{"formula": "FrK2TaPo4", "sg": "I-42m", "xc": "r2SCAN+rVV10", "EFG V_zz (Ta) [×10²¹ V/m²]": -0.36, "asymmetry parameter η of the Ta EFG tensor": 0.00, "magnitude of C_Q(Ta) [MHz]": 27.6, "highest NQR transition frequency for Ta [MHz]": 5.92, "EFG V_zz (Po) [×10²¹ V/m²]": 8.93, "asymmetry parameter η of the Po EFG tensor": 0.03}
{"formula": "La2Pd4AuZn3", "sg": "P-4m2, tetragonal", "xc": "r2SCAN", "EFG V_zz (La) [×10²¹ V/m²]": 2.64, "asymmetry parameter η of the La EFG tensor": 0.48, "magnitude of C_Q(La) [MHz]": 13.2, "highest NQR transition frequency for La [MHz]": 2.76}
{"formula": "Ti2TaO6", "sg": "P42nm, tetragonal", "xc": "r2SCAN+U", "EFG V_zz (Ta) [×10²¹ V/m²]": -9.81, "asymmetry parameter η of the Ta EFG tensor": 0.78, "magnitude of C_Q(Ta) [MHz]": 752, "highest NQR transition frequency for Ta [MHz]": 151}
{"formula": "Ti6MnBi2", "sg": "P-62m, hexagonal", "xc": "r2SCAN", "EFG V_zz (Mn) [×10²¹ V/m²]": 3.22, "asymmetry parameter η of the Mn EFG tensor": 0.06, "magnitude of C_Q(Mn) [MHz]": 25.7, "highest NQR transition frequency for Mn [MHz]": 7.69, "EFG V_zz (Bi) [×10²¹ V/m²]": 15.0, "asymmetry parameter η of the Bi EFG tensor": 0.06}
{"formula": "C22H22CoN8O6S2", "sg": "P-1, triclinic", "xc": "r2SCAN+rVV10", "EFG V_zz (Co) [×10²¹ V/m²]": 12.3, "asymmetry parameter η of the Co EFG tensor": 0.27, "magnitude of C_Q(Co) [MHz]": 125, "highest NQR transition frequency for Co [MHz]": 26.7, "EFG V_zz (S) [×10²¹ V/m²]": 0.96, "asymmetry parameter η of the S EFG tensor": 0.78}
{"formula": "HfNbMn2", "sg": "I4/mmm, tetragonal", "xc": "r2SCAN", "EFG V_zz (Hf) [×10²¹ V/m²]": 4.45, "asymmetry parameter η of the Hf EFG tensor": 0.00, "magnitude of C_Q(Hf) [MHz]": 363, "highest NQR transition frequency for Hf [MHz]": 77.7, "EFG V_zz (Nb) [×10²¹ V/m²]": -2.55, "asymmetry parameter η of the Nb EFG tensor": 0.00}
{"formula": "Cs2Be2O3", "sg": "P21/c, monoclinic", "xc": "r2SCAN", "EFG V_zz (Cs) [×10²¹ V/m²]": -7.47, "asymmetry parameter η of the Cs EFG tensor": 0.47, "magnitude of C_Q(Cs) [MHz]": 0.619, "highest NQR transition frequency for Cs [MHz]": 0.130, "EFG V_zz (Be) [×10²¹ V/m²]": 1.21, "asymmetry parameter η of the Be EFG tensor": 0.19}
{"formula": "Nb12Sn3Te", "sg": "Pmmm, orthorhombic", "xc": "r2SCAN", "EFG V_zz (Te) [×10²¹ V/m²]": -0.87, "asymmetry parameter η of the Te EFG tensor": 0.91}
{"formula": "RbTlMnCl4", "sg": "P21/m", "xc": "r2SCAN+U+rVV10", "EFG V_zz (Rb) [×10²¹ V/m²]": -4.02, "asymmetry parameter η of the Rb EFG tensor": 0.16, "magnitude of C_Q(Rb) [MHz]": 13.0, "highest NQR transition frequency for Rb [MHz]": 6.51, "EFG V_zz (Tl) [×10²¹ V/m²]": -3.71, "asymmetry parameter η of the Tl EFG tensor": 0.52}
{"formula": "FeSbAs", "sg": "P21/c", "xc": "r2SCAN", "EFG V_zz (As) [×10²¹ V/m²]": -16.9, "asymmetry parameter η of the As EFG tensor": 0.24, "magnitude of C_Q(As) [MHz]": 127, "highest NQR transition frequency for As [MHz]": 64.1}
{"formula": "CaPbMo2O8", "sg": "P-3m1", "xc": "r2SCAN", "EFG V_zz (Ca) [×10²¹ V/m²]": -2.83, "asymmetry parameter η of the Ca EFG tensor": 0.00, "magnitude of C_Q(Ca) [MHz]": 2.80, "highest NQR transition frequency for Ca [MHz]": 0.599, "EFG V_zz (Pb) [×10²¹ V/m²]": -23.4, "asymmetry parameter η of the Pb EFG tensor": 0.00}
{"formula": "La4Te3", "sg": "I-43d, cubic", "xc": "r2SCAN+rVV10", "EFG V_zz (La) [×10²¹ V/m²]": -2.49, "asymmetry parameter η of the La EFG tensor": 0.00, "magnitude of C_Q(La) [MHz]": 12.4, "highest NQR transition frequency for La [MHz]": 2.66, "EFG V_zz (Te) [×10²¹ V/m²]": 7.01, "asymmetry parameter η of the Te EFG tensor": 0.00}
{"formula": "ZrAgSn2", "sg": "P4/nmm", "xc": "r2SCAN", "EFG V_zz (Zr) [×10²¹ V/m²]": -0.33, "asymmetry parameter η of the Zr EFG tensor": 0.00, "magnitude of C_Q(Zr) [MHz]": 1.40, "highest NQR transition frequency for Zr [MHz]": 0.420, "EFG V_zz (Ag) [×10²¹ V/m²]": -0.57, "asymmetry parameter η of the Ag EFG tensor": 0.00}
{"formula": "Y2Zn6Sn3", "sg": "P-62m", "xc": "r2SCAN", "EFG V_zz (Y) [×10²¹ V/m²]": -3.01, "asymmetry parameter η of the Y EFG tensor": 0.00, "EFG V_zz (Sn) [×10²¹ V/m²]": 6.56, "asymmetry parameter η of the Sn EFG tensor": 0.22}
{"formula": "Ba6PS2At3", "sg": "C2/m", "xc": "r2SCAN+rVV10", "EFG V_zz (P) [×10²¹ V/m²]": 0.90, "asymmetry parameter η of the P EFG tensor": 0.00, "EFG V_zz (S) [×10²¹ V/m²]": 0.68, "asymmetry parameter η of the S EFG tensor": 0.00, "magnitude of C_Q(S) [MHz]": 1.14, "highest NQR transition frequency for S [MHz]": 0.569}
{"formula": "Li6HgI8", "sg": "Fm-3m, cubic", "xc": "r2SCAN+rVV10", "EFG V_zz (Li) [×10²¹ V/m²]": -0.006, "asymmetry parameter η of the Li EFG tensor": 0.85, "magnitude of C_Q(Li) [MHz]": 0.0055, "highest NQR transition frequency for Li [MHz]": 0.0031, "EFG V_zz (Hg) [×10²¹ V/m²]": 0.00}
{"formula": "SrAg6Ga4", "sg": "P-6m2, hexagonal", "xc": "r2SCAN", "EFG V_zz (Sr) [×10²¹ V/m²]": -1.31, "asymmetry parameter η of the Sr EFG tensor": 0.00, "magnitude of C_Q(Sr) [MHz]": 9.69, "highest NQR transition frequency for Sr [MHz]": 1.62}
{"formula": "MnP-type PdGe", "sg": "Pnma", "xc": "r2SCAN", "EFG V_zz (Ge) [×10²¹ V/m²]": -6.62, "asymmetry parameter η of the Ge EFG tensor": 0.33, "magnitude of C_Q(Ge) [MHz]": 31.4, "highest NQR transition frequency for Ge [MHz]": 5.18}
{"formula": "Y5Pb3", "sg": "P63/mcm, hexagonal", "xc": "r2SCAN", "EFG V_zz (Pb) [×10²¹ V/m²]": 24.5, "asymmetry parameter η of the Pb EFG tensor": 0.01}
{"formula": "Mg4RhCu", "sg": "I422", "xc": "r2SCAN", "EFG V_zz (Cu) [×10²¹ V/m²]": -9.43, "asymmetry parameter η of the Cu EFG tensor": 0.00, "magnitude of C_Q(Cu) [MHz]": 50.2, "highest NQR transition frequency for Cu [MHz]": 25.1}
{"formula": "Pd2PtZn5", "sg": "I4/mmm, tetragonal", "xc": "r2SCAN", "EFG V_zz (Pd) [×10²¹ V/m²]": 7.66, "asymmetry parameter η of the Pd EFG tensor": 0.00, "magnitude of C_Q(Pd) [MHz]": 122, "highest NQR transition frequency for Pd [MHz]": 36.7}
{"formula": "Na2Sc2USe6", "sg": "C2/m, monoclinic", "xc": "r2SCAN+rVV10", "EFG V_zz (Na) [×10²¹ V/m²]": -0.175, "asymmetry parameter η of the Na EFG tensor": 0.11, "magnitude of C_Q(Na) [MHz]": 0.439, "highest NQR transition frequency for Na [MHz]": 0.220, "EFG V_zz (Sc) [×10²¹ V/m²]": 0.27, "asymmetry parameter η of the Sc EFG tensor": 0.36}
{"formula": "M-LiTa3O8", "xc": "r2SCAN", "EFG V_zz (Li) [×10²¹ V/m²]": -0.027, "asymmetry parameter η of the Li EFG tensor": 0.89, "magnitude of C_Q(Li) [MHz]": 0.026, "highest NQR transition frequency for Li [MHz]": 0.015}
{"formula": "SrCaGa4O8", "sg": "Imm2", "xc": "r2SCAN", "EFG V_zz (Sr) [×10²¹ V/m²]": 4.32, "asymmetry parameter η of the Sr EFG tensor": 0.23, "magnitude of C_Q(Sr) [MHz]": 31.9, "highest NQR transition frequency for Sr [MHz]": 5.29, "EFG V_zz (Ca) [×10²¹ V/m²]": 3.78, "asymmetry parameter η of the Ca EFG tensor": 0.81}
{"formula": "CrFeGe2", "sg": "P21", "xc": "r2SCAN", "EFG V_zz (Cr) [×10²¹ V/m²]": 1.22, "asymmetry parameter η of the Cr EFG tensor": 0.53, "magnitude of C_Q(Cr) [MHz]": 4.44, "highest NQR transition frequency for Cr [MHz]": 2.32, "EFG V_zz (Fe) [×10²¹ V/m²]": -2.45, "asymmetry parameter η of the Fe EFG tensor": 0.83}
{"formula": "DyBi2O4I", "sg": "P4/mmm, tetragonal", "xc": "r2SCAN", "EFG V_zz (Bi) [×10²¹ V/m²]": -20.8, "asymmetry parameter η of the Bi EFG tensor": 0.00, "magnitude of C_Q(Bi) [MHz]": 213, "highest NQR transition frequency for Bi [MHz]": 35.4, "EFG V_zz (O) [×10²¹ V/m²]": 6.59, "asymmetry parameter η of the O EFG tensor": 0.82}
{"formula": "SnNb5Se8", "sg": "C2/m", "xc": "r2SCAN", "EFG V_zz (Sn) [×10²¹ V/m²]": -26.6, "asymmetry parameter η of the Sn EFG tensor": 0.26}
{"formula": "CsCu2TcI8", "sg": "C2/m, monoclinic", "xc": "r2SCAN+U+rVV10", "EFG V_zz (Cs) [×10²¹ V/m²]": 6.05, "asymmetry parameter η of the Cs EFG tensor": 0.42, "magnitude of C_Q(Cs) [MHz]": 0.502, "highest NQR transition frequency for Cs [MHz]": 0.106, "EFG V_zz (Cu) [×10²¹ V/m²]": -1.33, "asymmetry parameter η of the Cu EFG tensor": 0.18}
{"formula": "Mg15Mn", "sg": "P-6m2, hexagonal", "xc": "r2SCAN", "EFG V_zz (Mn) [×10²¹ V/m²]": -0.21, "asymmetry parameter η of the Mn EFG tensor": 0.00, "magnitude of C_Q(Mn) [MHz]": 1.66, "highest NQR transition frequency for Mn [MHz]": 0.497}
{"formula": "C9H10ClNO3S", "sg": "P-1, triclinic", "xc": "r2SCAN+rVV10", "EFG V_zz (N) [×10²¹ V/m²]": -8.38, "asymmetry parameter η of the N EFG tensor": 0.39, "magnitude of C_Q(N) [MHz]": 4.14, "highest NQR transition frequency for N [MHz]": 3.51, "EFG V_zz (S) [×10²¹ V/m²]": 6.73, "asymmetry parameter η of the S EFG tensor": 0.29}
{"formula": "ScIr2Ga2", "sg": "P4/mbm, tetragonal", "xc": "r2SCAN", "EFG V_zz (Sc) [×10²¹ V/m²]": 2.39, "asymmetry parameter η of the Sc EFG tensor": 0.00, "magnitude of C_Q(Sc) [MHz]": 12.7, "highest NQR transition frequency for Sc [MHz]": 2.73, "EFG V_zz (Ga) [×10²¹ V/m²]": -3.69, "asymmetry parameter η of the Ga EFG tensor": 0.92}
{"formula": "La3RuPt2Sn3", "sg": "P-62m", "xc": "r2SCAN", "EFG V_zz (Sn) [×10²¹ V/m²]": -15.7, "asymmetry parameter η of the Sn EFG tensor": 0.23}